Calculated properties

Calculations on Ba1 C4 Cu1 Rb1 (I4mm) with HSE yield a unit cell volume (Z = 2) of 347.2 Å³. With MACE-MPA-0+D3(BJ) (machine-learned potential), we obtain for S9 Se1 Sn5 (P3m1) a unit cell volume of 339.0 Å³, a number of formula units Z of 1 and a volume per atom of 22.60 Å³. With HSE, we obtain for Hg4 S3 Te1 (R3m) a unit cell volume (hexagonal axes) of 676.2 Å³, a number of formula units Z of 3 and a volume per atom of 28.17 Å³. With GGA-PBEsol, we obtain for As2 Ba4 Br1 H1 (R-3m) a unit cell volume (hexagonal axes, Z = 3) of 797.4 Å³ and a volume per atom of 33.22 Å³. Calculations on N6 Sc5 Y1 (P2/m) with r²SCAN0 yield a unit cell volume of 142.0 Å³ and a number of formula units Z of 1. With MS1, we obtain for Mg4La (I4/m) a unit cell volume of 263.0 Å³, a number of atoms in the cell of 10 and a volume per atom of 26.30 Å³. Calculations on C4 Mo3 W1 (Pmn2_1) with GGA-PBEsol yield a unit cell volume of 163.1 Å³ and a number of formula units Z of 2. Calculations on Fe5Co3Pd2 (P4/mmm) with PET-OMat-S (machine-learned potential) yield a unit cell volume (Z = 1) of 124.4 Å³. Calculations on As1 P3 Te4 Th4 (I-42m) with r²SCAN yield a unit cell volume of 645.9 Å³ and a number of formula units Z of 2. Calculations on LaRu2P2 (I4/mmm) with GGA-PBEsol yield a unit cell volume of 170.5 Å³, a number of atoms in the cell of 10 and a volume per atom of 17.05 Å³. With r²SCAN, we obtain for Cu1 Hf1 Rb1 S3 (Cmcm) a unit cell volume (Z = 4) of 538.6 Å³. With r²SCAN, we obtain for Cr1 Mo1 O3 (R3c) a unit cell volume (hexagonal axes, Z = 6) of 318.0 Å³ and a volume per atom of 10.60 Å³. With r²SCAN+rVV10, we obtain for CoMn2O5(OH) (P21) a unit cell volume (Z = 2) of 162.6 Å³. Calculations on full-Heusler TiRu2Si with r²SCAN+rVV10 yield a unit cell volume (16 atoms) of 210.4 Å³. Calculations on Ag2 Pd1 Se2 (Immm) with GGA-PBEsol yield a unit cell volume of 187.1 Å³, a number of formula units Z of 2 and a volume per atom of 18.71 Å³. Calculations on CdZn4Te5 (I-4) with r²SCAN yield a unit cell volume (20 atoms) of 595.6 Å³. Calculations on Ag1 Ba1 F1 Te1 (P4/nmm) with SevenNet-l3i5 (machine-learned potential) yield a unit cell volume (8 atoms) of 206.4 Å³. With PET-MAD-S 1.6 (machine-learned potential), we obtain for Ag1 S2 Sc1 (I-42d) a unit cell volume of 387.1 Å³ and a number of formula units Z of 4. With r²SCAN, we obtain for As32 Be16 Sn15 Tc1 (P-4) a unit cell volume (64 atoms) of 1412 Å³. With r²SCAN, we obtain for ordered Ge0.5Si1.5MoN4 (Pm) a unit cell volume of 151.6 Å³ and a number of atoms in the cell of 14. Calculations on Cu3SbTe3S (Cm) with PET-OMat-S (machine-learned potential) yield a unit cell volume of 417.4 Å³ and a number of formula units Z of 2. Calculations on Hg4Pd5 (I4/mmm) with GGA-PBEsol yield a unit cell volume of 306.0 Å³ and a number of atoms in the cell of 18. Calculations on Hf5 In1 N4 (C2/m) with PET-OMat-S (machine-learned potential) yield a unit cell volume of 286.9 Å³ and a number of formula units Z of 2. Calculations on ordered PbGe0.25Sn0.75 (P2) with PET-OMat-S (machine-learned potential) yield a unit cell volume (8 atoms) of 306.3 Å³.